Calculated properties

| Compound | Symmetry | System | Functional | Result |
|---|---|---|---|---|
| TiPt₂S₅Se | No. 156 | - | r²SCAN+D3(BJ) | lattice parameter along the a axis 3.525 Å; c-axis length 16.24 Å |
| MoMn₃Pd₁₂ | No. 123 | under an applied pressure of 3 GPa | PBEsol | lattice parameter along the a axis 3.846 Å; c-axis length 15.38 Å; crystal density 11.23 g/cc; ⟨d_NN⟩ 2.697 Å; shortest Mo–X distance (X in the first shell) 2.701 Å; longest Mo bond length in the first coordination shell 2.719 Å |